Simulation summary

Ca4Nb2O9 (P21/c, monoclinic) by r2SCAN → theoretical direct band gap deformation potential ∂Eg,dir/∂ln V -0.06 eV, B 130 GPa
SrHfO3 (R-3c, rhombohedral) by r2SCAN → theoretical direct band gap deformation potential ∂Eg,dir/∂ln V -0.68 eV, B 168 GPa
SrCa2SnSe4 (P2/m, monoclinic) by r2SCAN+rVV10 → theoretical direct band gap deformation potential ∂Eg,dir/∂ln V 0.30 eV, B 52.1 GPa
CaCo4O8 (C2/m, monoclinic) by r2SCAN+U → theoretical direct band gap deformation potential ∂Eg,dir/∂ln V 0.97 eV, normalized volume derivative of the magnetic moment, (V/M)(dM/dV) 1.48, B 93.9 GPa
K3Au3Sb2 (R-3m, rhombohedral) by r2SCAN+rVV10 → theoretical direct band gap deformation potential ∂Eg,dir/∂ln V 4.67 eV, B 25.1 GPa
CsNa2Li4B7O14 (P-1, triclinic) by r2SCAN → theoretical direct band gap deformation potential ∂Eg,dir/∂ln V -3.53 eV, B 55.5 GPa